r2SCAN shifted to the HSE06 gap gives K2VO2F3 (Pnma, #62) a refractive index at long wavelengths of 1.68, an electronic permittivity of 2.83, a refractive index at 589 nm of 1.71, a birefringence at long wavelengths of 0.240, a birefringence at 589 nm of 0.269 and a Abbe number of 33.
r2SCAN predicts that RhPt2Cu8 (C2/m, #12) has a plasma frequency of 4.15 eV, a rms Fermi velocity of 4.93 ×10⁵ m/s, a resistivity times mean free path of 15.6 ×10⁻¹⁶ Ω m², a lowest plasma frequency of 3.57 eV, a highest plasma frequency of 4.77 eV and a resistivity times mean free path along best axis of 12.2 ×10⁻¹⁶ Ω m².
r2SCAN gives lutetium dititanate (C2/m, #12) (evaluated at temperature T = 300 K) a lattice thermal conductivity (a) of 5.9 W/(m K), a lattice thermal conductivity (b) of 5.5 W/(m K) and a lattice thermal conductivity (c) of 5.7 W/(m K).
r2SCAN+rVV10 shifted to the HSE06 gap predicts that C18H10Cl8CuF4N2S2 (P-1, #2) has an onset of direct absorption at 1 per μm of 4.11 eV, a computed onset above band gap of 0.86 eV, an onset of direct absorption at 10 per μm of 4.77 eV, a direct absorption at 589 nm of 0.00 per μm and an efficiency of an ideal solar cell 0.5 μm thick by direct absorption of 0.3 %.
HSE06 + spin-orbit coupling predicts that electrons in CuAuIn2Se4 (I-42m, #121) has a Seebeck coefficient at 900 K (doping 1e+18 per cm³) of -101 μV/K and a Seebeck coefficient at 900 K (doping 1e+19 per cm³) of -116 μV/K.
r2SCAN+rVV10 gives Rb2AgCuCl4 (Fddd, #70) a distance to the next valence band of 0.00 eV.
HSE06 gives Ga5N2AsSb2 (R3m, #160) a computed band gap of 0.00 eV.
r2SCAN+rVV10 predicts that ScAl3(100) deposited on FeGa3(001) (remark: this method failed a lab check: work of separation) has a work of separation of 2.13 J/m².
the study of doping limits (r2SCAN+rVV10, against HSE06's band edges) predicts that Zn2PN3 (Cmc21) has a n-type doping limit below the conduction-band bottom of 0.73 eV, a p-type doping limit above the valence-band top of 0.49 eV and a lower doping limit of 0.49 eV.
r2SCAN predicts that the neutral point defect Va(Ba) in Ba2Zn2B6O13 (P-1, #2) (2i, frac. coords. 0.08 0.45 0.34, μ_Ba at the Ba-rich limit) has a change of net moment of 0.0 μB.
r2SCAN shifted to the HSE06 gap predicts that RbSb(AsO4)2 (P-3, #147) has a refractive index at long wavelengths of 1.69, an electronic permittivity of 2.85, a refractive index at 589 nm of 1.71, a birefringence at long wavelengths of 0.052, a birefringence at 589 nm of 0.057 and a Abbe number of 41.
r2SCAN gives antiperovskite Sm3TlC a shear modulus of 57.3 GPa, a Young's modulus of 137 GPa, a Poisson ratio of 0.19, a density of 8.66 g/cm³, a hydrostatic bulk modulus of 74.0 GPa and a universal anisotropy index of 0.02.
r2SCAN+rVV10 gives NaI·2H2O (P-1, #2) an elastic constant (C44) of 6.2 GPa, an elastic constant (C55) of 5.5 GPa, an elastic constant (C66) of 10.0 GPa, an elastic constant (C14) of 0.3 GPa, an elastic constant (C15) of 0.5 GPa and an elastic constant (C16) of 0.4 GPa.
r2SCAN predicts that pyrochlore praseodymium zirconate (evaluated at temperature T = 300 K) has a median free path (heat carriers) of 28 nm, a median speed (heat carriers) of 3.4 km/s and a median lifetime (heat carriers) of 6.4 ps.
r2SCAN+rVV10 predicts that ReBr2Cl2 (C2/m) has a sizes of spin moments (with spin-orbit coupling, Re) of 1.01 μB.
r2SCAN+rVV10 with HSE06 band edges predicts that an AuSn(10-11) contact on RuSi(100) (remark: this method failed a lab check: a barrier's change between two metals on one substrate) has an electron barrier of 0.426 eV.
r2SCAN gives Ca2YIrO6 (P21/c) a magnetisation of 0.18 T and a spin polarisation at Fermi level of -100 %.
r2SCAN+rVV10 predicts that C4H12N6O3 (P-1) has a mean electron effective mass of 17.00 electron masses.
r2SCAN with HSE06 band edges gives the point defect Ni(W) in La2WO6 (Pmn21, #31) (Wyckoff position 4b at (0.17, 0.73, 0.99)) (remark: further charges may be stable) a transition level above valence band (+2/+1) of 1.20 eV, a transition level below conduction band (+2/+1) of 3.14 eV, a transition level above valence band (+1/0) of 1.43 eV, a transition level below conduction band (+1/0) of 2.91 eV, a transition level above valence band (0/-2) of 1.61 eV and a transition level below conduction band (0/-2) of 2.72 eV.
r2SCAN predicts that SrYGa (Cmcm) has a mean Bader basin volume (Sr) of 36.6 Å³, a mean Bader basin volume (Y) of 33.2 Å³ and a mean Bader basin volume (Ga) of 32.9 Å³.
r2SCAN gives La7Zn3N2 (Cmmm, #65) a formation energy of -0.65 eV per atom.
r2SCAN+U gives the (10-14) surface plane of O3-type potassium chromite a surface energy of 0.69 J/m².
r2SCAN predicts that Ta2NbMo (P4/mmm, #123) (remark: metallic, and in good metals electrons carry most of the heat) has a bulk over shear modulus of 4.51, a longitudinal sound speed of 4.52 km/s, a transverse sound speed of 1.87 km/s, a mean sound speed of 2.12 km/s, a Debye temperature of 244 K and a minimum lattice thermal conductivity of 0.69 W/(m K).
HSE06 gives Cs2NaSbCl6 double perovskite a computed band gap of 3.88 eV.
r2SCAN+rVV10 predicts that Ba2InNpS6 (P21/c, #14) has an electrons per atom (filled shells, Ba 5p) of 6.0, a band centre from the valence band top (filled shells, Ba 5p) of -12.21 eV, an electrons per atom (filled shells, In 5s) of 0.9, a band centre from the valence band top (filled shells, In 5s) of -6.74 eV, an electrons per atom (filled shells, In 5p) of 1.6 and an electrons per atom (filled shells, Np 6d) of 2.7.
r2SCAN+U+rVV10 gives NiSO3·6H2O (R3) an energy above hull of 28 meV/atom and a density of 2.08 g/cm³. When NiSO3·6H2O (R3) is measured, the density is 2.034 g/cm³ (hexagonal, X-ray diffraction).
r2SCAN+rVV10 with HSE06 band edges predicts that a HfNBr/GaGeTe heterobilayer has an electron barrier from the lower sheet into the upper of -0.355 eV.
r2SCAN + spin-orbit coupling predicts that C2H6ClN3OS (P21/c, #14) has a valence spin splitting of 0.00 meV, a valence spin splitting coefficient α of 0.00 eV Å, a conduction spin splitting of 0.00 meV and a conduction spin splitting coefficient α of 0.00 eV Å.
r2SCAN + spin-orbit coupling predicts that electrons in BaSn2S3 (P21/m, #11) has a Seebeck coefficient at 600 K (doping 1e+18 per cm³) of -580 μV/K, a Seebeck coefficient at 600 K (doping 1e+19 per cm³) of -382 μV/K, a Seebeck coefficient at 600 K (doping 1e+20 per cm³) of -186 μV/K and a Seebeck coefficient at 600 K (doping 1e+21 per cm³) of -42 μV/K.
r2SCAN predicts that Sc3Zn2Al (P4/mmm) has a resistivity times mean free path along worst axis of 18.7 ×10⁻¹⁶ Ω m².
r2SCAN gives Pd5TlAs (P4/mmm) an electrons per atom (filled shells, Pd 4d) of 9.3, a band centre from the Fermi level (filled shells, Pd 4d) of -2.95 eV, an electrons per atom (filled shells, Tl 6s) of 1.3, a band centre from the Fermi level (filled shells, Tl 6s) of -7.12 eV, an electrons per atom (filled shells, Tl 6p) of 1.9 and a band centre from the Fermi level (filled shells, Tl 6p) of -3.62 eV.
HISS predicts that Pt4Cu (I4/m) has a volume of 14.5 Å³ per atom.